Calculated properties

| Formula | Space group | System | Functional | Result |
|---|---|---|---|---|
| Ba₆IrS₂Br₃ | C2/m, #12 | - | HSE06 hybrid DFT | largest unsigned sphere-projected magnetic moment among iridium sites 0.13 μB |
| MgIn₂Al | I4̄m2, #119 | - | r2SCAN meta-GGA | small-sphere absorption in water over the 400–700 nm range 3.4 μm²/μm³; small-sphere absorption in water over the 700–1350 nm range 1.1 μm²/μm³ |
| Ag5SbSe4 | C2/m | - | PET-MAD-S 1.6 (machine-learned potential) | frequency of the lowest Γ-point optical mode (negative values denote imaginary frequencies) -40.57 cm-1 |
| Pr₃Si₂S₈Br | C2/c, #15 | - | r2SCAN shifted to the HSE06 gap | principal refractive index at 589 nm (10° from a) 2.46; refractive index along the b axis at 589 nm 2.46; refractive index at 589 nm for light polarized nearly perpendicular to the ab plane 2.49 |
| LiLaNpO₅ | C2/c, #15 | - | HSE06 hybrid DFT | theoretical minimum vertical gap between the valence and conduction bands 3.85 eV |
| VAlO2 | R-3m | - | DFT-LDA | D(E) averaged from about 0.2 eV below to about 0.2 eV above EF 0.523 states/eV per atom; Fermi velocity averaged over the Fermi surface 2.954 10⁵ m/s |
| nine-layer rhombohedral barium ruthenate | - | - | PBE+D3 | ΔEf -1.9 eV atom⁻¹ |
| Bi₂TiO₅(101) | Pnma, #62 | terminated by half a layer of O over O, Ti, half a layer of O and Bi, from the bulk band edges | r2SCAN meta-GGA | surface ionisation energy 6.6 eV |
| HgZnCdSe₃ | Cc, #9 | - | r2SCAN+D3(BJ)-ATM | theoretical lowest direct band-gap energy E_dir 0.623 eV |
| Nb₅Al(010) | Cmmm, #65 | t_film = 13.6 Å | BEEF-vdW | work function Φ 4.9 eV |
| indium monofluoride (InF) | Fm3̄m, #225 | - | r2SCAN meta-GGA | ρ 5.401 g/cm³; average nearest-neighbor distance ⟨dNN⟩ 2.740 Å; a-axis length 5.480 Å; average distance from the In site to its 6 nearest neighbors 2.740 Å |
| hexagonal MnTe (0001) on trigonal La₂O₂Se (0001) | - | - | r2SCAN+rVV10 with HSE06 band edges | valence band step from La₂O₂Se to MnTe -0.52 eV; conduction band step from La₂O₂Se to MnTe -2.72 eV |